Simulation summary

formula & space group & case & theory & remark & result \\
\hline
Pd4Pt2Au3 & C2/m & - & DFT (r2SCAN) & - & energy above hull 55 meV/atom; cohesive energy 4.26 eV/atom; states at Fermi level 0.99 per eV per atom; unenhanced Sommerfeld coefficient 21.06 mJ/(mol K²); density 16.41 g/cm³; formation energy with spin-orbit coupling -0.044 eV/atom \\
La2PdGa7 & P4mm & - & DFT (r2SCAN) & - & energy above hull 0.0 meV/atom; cohesive energy 3.89 eV/atom; states at Fermi level 0.27 per eV per atom; unenhanced Sommerfeld coefficient 6.4 mJ/(mol K²); density 7.19 g/cm³ \\
NiSi2P3 & Cm & - & PBEsol+DMFT & - & electronic heat capacity coefficient γ 5.364 mJ/(mol K²) \\
NiAs-type TiAs & - & - & DFT (r2SCAN) & - & isochoric heat capacity (50 K) 8.6 J/(mol K); isochoric heat capacity (100 K) 26.6 J/(mol K); isochoric heat capacity (200 K) 41.8 J/(mol K); isochoric heat capacity (298 K) 46.0 J/(mol K); isochoric heat capacity (600 K) 48.8 J/(mol K); isochoric heat capacity (1000 K) 49.6 J/(mol K) \\
amorphous Sb0.23Te0.39Se0.38 & - & - & r2SCAN+rVV10 & a learned potential made the glass & vibrational entropy at 300 K 5.80 k_B per atom; zero-point energy 19.2 meV/atom \\
Hf2N2Se & P-3m1 & - & DFT (r2SCAN) & - & vibrational entropy (50 K) 9.5 J/(mol K); vibrational entropy (100 K) 37.0 J/(mol K); vibrational entropy (200 K) 84.5 J/(mol K); vibrational entropy (298 K) 121.0 J/(mol K); vibrational entropy (600 K) 198.0 J/(mol K); vibrational entropy (1000 K) 259.0 J/(mol K) \\
Mg2Pd3Cu & P-3m1 & - & DFT (r2SCAN) & - & energy above hull 0.0 meV/atom; cohesive energy 3.83 eV/atom; states at Fermi level 0.29 per eV per atom; unenhanced Sommerfeld coefficient 4.14 mJ/(mol K²); density 8.16 g/cm³ \\
Zr2PdPtCu2Al2 & P-4m2 & - & DFT (r2SCAN) & - & energy above hull 51 meV/atom; cohesive energy 5.23 eV/atom; states at Fermi level 0.37 per eV per atom; unenhanced Sommerfeld coefficient 7.04 mJ/(mol K²); density 8.70 g/cm³; formation energy with spin-orbit coupling -0.706 eV/atom \\
NiCo2PdTe6 & R3 & - & DFT (r2SCAN) & - & energy above hull 80 meV/atom; cohesive energy 3.33 eV/atom; states at Fermi level 0.49 per eV per atom; unenhanced Sommerfeld coefficient 11.5 mJ/(mol K²); density 7.86 g/cm³; formation energy with spin-orbit coupling -0.144 eV/atom \\
quadruple perovskite TmCu3Mn4O12 & - & - & r2SCAN+U & - & energy above hull 12 meV/atom; states at Fermi level 0.14 per eV per atom; unenhanced Sommerfeld coefficient 6.8 mJ/(mol K²); density 6.75 g/cm³; net moment without 4f moments 10.00 μB per formula unit \\
Cu-substituted AgIn2 (1 of 8 Ag sites) & - & - & DFT (r2SCAN) & - & volume change on forming from the elements -4.37 %; heat of formation -0.0383 eV/atom; energy above competing phases 0.0021 eV/atom \\
Mg2CoSn & P63/mmc & - & PBEsol+DMFT & - & electronic heat capacity coefficient γ 7.344 mJ/(mol K²) \\
ErPdAs & Pnma & - & DFT (r2SCAN) & - & energy above hull 3 meV/atom; states at Fermi level 0.015 per eV per atom; unenhanced Sommerfeld coefficient 0.09 mJ/(mol K²); density 10.31 g/cm³ \\
La4N2S3 & Pnnm & - & DFT (r2SCAN) & - & isochoric heat capacity (50 K) 55.8 J/(mol K); isochoric heat capacity (100 K) 123.3 J/(mol K); isochoric heat capacity (200 K) 181.8 J/(mol K); isochoric heat capacity (298 K) 201.6 J/(mol K); isochoric heat capacity (600 K) 218.7 J/(mol K); isochoric heat capacity (1000 K) 222.3 J/(mol K) \\
D022 VPt3 & - & - & DFT (r2SCAN) & - & isochoric heat capacity (50 K) 34.4 J/(mol K); isochoric heat capacity (100 K) 70.8 J/(mol K); isochoric heat capacity (200 K) 90.8 J/(mol K); isochoric heat capacity (298 K) 95.6 J/(mol K); isochoric heat capacity (600 K) 98.8 J/(mol K); isochoric heat capacity (1000 K) 99.2 J/(mol K) \\
Ti3Sn & Pm-3m & - & PBEsol+DMFT & - & electronic heat capacity coefficient γ 18.052 mJ/(mol K²) \\
MnFe2Co2 & C2/m & - & PBEsol+DMFT & - & electronic heat capacity coefficient γ 39.960 mJ/(mol K²) \\
Pd5Au2Te & I4/mmm & - & DFT (r2SCAN) & - & energy above hull 29 meV/atom; cohesive energy 3.87 eV/atom; states at Fermi level 0.62 per eV per atom; unenhanced Sommerfeld coefficient 11.60 mJ/(mol K²); density 13.37 g/cm³; formation energy with spin-orbit coupling -0.162 eV/atom \\
LuZrGe4 & Amm2 & - & DFT (r2SCAN) & - & energy above hull 0.0 meV/atom; cohesive energy 4.87 eV/atom; states at Fermi level 0.27 per eV per atom; unenhanced Sommerfeld coefficient 3.78 mJ/(mol K²); density 8.08 g/cm³ \\
TbRh2B2C & I4/mmm & (100)-oriented surface, film thickness 3.8 Å & PBEsol+DMFT & - & electronic heat capacity coefficient γ 5.202 mJ/(mol K²) \\
CuNiS4 & C2/c & - & r2SCAN+rVV10 & - & energy above hull 151 meV/atom; cohesive energy 3.74 eV/atom; states at Fermi level 0.37 per eV per atom; unenhanced Sommerfeld coefficient 5.22 mJ/(mol K²); density 3.89 g/cm³ \\
NF3 & P213 & - & a learned potential, harmonic, at constant volume, on a structure that the potential relaxed and DFT didn't & - & harmonic heat capacity at 298 K by a learned potential 69.2 J/(mol K) \\
Ni5SbTe2 & I4/mmm & P = 8 GPa & PBEsol+DMFT & - & electronic heat capacity coefficient γ 18.344 mJ/(mol K²) \\
Mn2Pd3Ag & P4/mmm & - & DFT (r2SCAN) & - & energy above hull 5 meV/atom; cohesive energy 4.02 eV/atom; states at Fermi level 0.25 per eV per atom; unenhanced Sommerfeld coefficient 3.48 mJ/(mol K²); density 9.78 g/cm³ \\
PtPd2In & P4/mmm & - & PBEsol+DMFT & - & electronic heat capacity coefficient γ 5.556 mJ/(mol K²) \\
amorphous In0.06As0.1Te0.76Se0.08 & - & - & r2SCAN+rVV10 & a learned potential made the glass & vibrational entropy at 300 K 6.03 k_B per atom; zero-point energy 17.8 meV/atom \\
FeB2 & Pmmn & - & DFT (r2SCAN) & - & energy above hull 65 meV/atom; cohesive energy 5.79 eV/atom; states at Fermi level 0.18 per eV per atom; unenhanced Sommerfeld coefficient 1.26 mJ/(mol K²); density 5.65 g/cm³ \\
Ba4NS & C2/m & - & r2SCAN+rVV10 & - & energy above hull 93 meV/atom; cohesive energy 3.84 eV/atom; states at Fermi level 0.69 per eV per atom; unenhanced Sommerfeld coefficient 9.84 mJ/(mol K²); density 4.20 g/cm³ \\
La6Ir3Ge & P21/m & - & DFT (r2SCAN) & - & energy above hull 14 meV/atom; cohesive energy 5.67 eV/atom; states at Fermi level 0.62 per eV per atom; unenhanced Sommerfeld coefficient 14.6 mJ/(mol K²); density 8.33 g/cm³; formation energy with spin-orbit coupling -0.756 eV/atom \\
RbFeCl3 & C2/c & - & r2SCAN+U & - & vibrational entropy (50 K) 38.5 J/(mol K); vibrational entropy (100 K) 89.0 J/(mol K); vibrational entropy (200 K) 161.0 J/(mol K); vibrational entropy (298 K) 207.5 J/(mol K); vibrational entropy (600 K) 293.0 J/(mol K); vibrational entropy (1000 K) 356.0 J/(mol K) \\
TaPt & P4/mmm & - & DFT (PBEsol) & - & lowest optical phonon at the zone centre (negative if imaginary) 118.9 cm⁻¹; mean linear thermal expansion coefficient at 300 K 7.220 10⁻⁶/K; thermal expansion coefficient across the c axis at 300 K 8.230 10⁻⁶/K; thermal expansion coefficient along the c axis at 300 K 5.200 10⁻⁶/K; mean Grüneisen parameter at 300 K 2.318; heat capacity at constant pressure at 300 K 49.64 J/(mol K) \\
MoNiAu2 & P4mm & - & DFT (r2SCAN) & - & energy above hull 111 meV/atom; cohesive energy 4.19 eV/atom; states at Fermi level 0.69 per eV per atom; unenhanced Sommerfeld coefficient 6.52 mJ/(mol K²); density 15.03 g/cm³; formation energy with spin-orbit coupling 0.077 eV/atom \\